Simulation summary

Task: estimate the DFT-PBEsol result for AsN2Th2 [P-3m1].
Answer: phonon-limited resistivity along the most conductive direction at 300 K 123.37 micro-ohm cm, maximum-to-minimum directional resistivity ratio 2.44, phonon-limited electrical resistivity at 77 K from the Ziman formula 33.31 micro-ohm cm, temperature coefficient of the phonon-limited resistivity at 300 K 0.348 % per K, Drude scattering time τ at 300 K 4.7 fs and ħω_p (PBEsol) 2.60 eV

Task: estimate the DFT-PBEsol result for C6Hf6Sn4Ta3 [P-3m1].
Answer: phonon-limited resistivity along the most conductive direction at 300 K 19.11 micro-ohm cm, maximum-to-minimum directional resistivity ratio 2.73, phonon-limited electrical resistivity at 77 K from the Ziman formula 3.83 micro-ohm cm, temperature coefficient of the phonon-limited resistivity at 300 K 0.393 % per K, Drude scattering time τ at 300 K 11.3 fs and ħω_p (PBEsol) 4.22 eV

Q: What does DFT (r2SCAN) give for As3Mo2 [C2/m]?
A: The phonon-limited resistivity along the most conductive direction at 300 K is 82.94 micro-ohm cm.

Q: What does DFT (r2SCAN) give for Nb9Mo7 [Pm-3m]?
A: The phonon-limited resistivity along the most conductive direction at 300 K is 5.66 micro-ohm cm.